DFT results

Be (0001)/HfPdSn (110) stack
functional: r²SCAN+rVV10
remark: this method failed a lab check: work of separation
work of separation: 2.91 J/m²